First-principles data

Within DFT (PBE), Zn3(SO4)S2 (P21) is found to have a magnetic moment of 0.00 μB/formula unit.

Within r2SCAN+rVV10, SiO$_{2}$ (#152) is found to have a net magnetic moment per formula unit of 0.00 μB.

HfZrTlB$_{2}$ (#164) was studied in r2SCAN meta-GGA, where its net magnetic moment equals 0.00 μB per formula unit.

MgNiCr$_{4}$O$_{8}$ (#216) was studied in DFT (PBEsol) (remark: doubtful; another spin order may be lower), where its net moment equals 10.00 μB/formula unit.

Within r2SCAN+rVV10, BiCdO2I (P4mm) is found to have a magnetic moment per formula unit of 0.00 μB.

CsRbO2 (C2221) was studied in r2SCAN meta-GGA, where its magnetic moment equals 0.00 μB/formula unit.

CsCr$_{2}$OS$_{2}$ (#123) was studied in r2SCAN meta-GGA, where its total magnetic moment equals 0.00 μB/formula unit.

Within DFT-LDA, Co$_{4}$Pd (#164) (remark: another spin order may be lower) is found to have a net magnetic moment per formula unit of 6.78 μB.